Calculated properties

## rocksalt EuTe
r2SCAN+rVV10 results
vibrational entropy S_vib at T = 50 K: 17.8 J/(mol K)
vibrational entropy S_vib at T = 100 K: 43.4 J/(mol K)
vibrational entropy S_vib at T = 200 K: 75.2 J/(mol K)
vibrational entropy S_vib at T = 298 K: 94.8 J/(mol K)
vibrational entropy S_vib at T = 600 K: 129.2 J/(mol K)
vibrational entropy S_vib at T = 1000 K: 154.6 J/(mol K)
experiment: standard entropy 113.8 J/(mol K) (rock-salt, 298 K)

## In3ZnIr2Ca2 (space group Cm)
r2SCAN meta-GGA results
energy above the ground-state hull: 39 meV per atom
cohesive energy (E_coh): 3.88 eV atom⁻¹
N(E_F): 0.46 per eV per atom
bare linear specific-heat coefficient γ_b: 8.64 mJ/(mol K²)
mass per unit volume: 8.42 g/cc
heat of formation with spin-orbit effects included: -0.487 eV atom⁻¹

## Lu2LiS3 (space group Immm)
r2SCAN meta-GGA results
energy above the ground-state hull: 0.0 meV per atom
cohesive energy (E_coh): 5.28 eV atom⁻¹
N(E_F): 0.24 per eV per atom
bare linear specific-heat coefficient γ_b: 3.36 mJ/(mol K²)
mass per unit volume: 6.56 g/cc

## Au2ScGdGe2 (space group P3m1)
r2SCAN meta-GGA results
energy above the ground-state hull: 2 meV per atom
cohesive energy (E_coh): 4.61 eV atom⁻¹
N(E_F): 0.15 per eV per atom
bare linear specific-heat coefficient γ_b: 2.10 mJ/(mol K²)
mass per unit volume: 10.27 g/cc
heat of formation with spin-orbit effects included: -0.856 eV atom⁻¹